Simulation summary

Compound & Symmetry & Theory & Result \\
\hline
potassium cerium actinium sulfide K3CeAc2S6 & C2/m & r²SCAN+rVV10 & site moments (Ce) 1.00 μB \\
cesium rubidium neptunium fluoride Cs2RbNpF8 & I-4m2 & r2SCAN & site moments (Np) 1.80 μB \\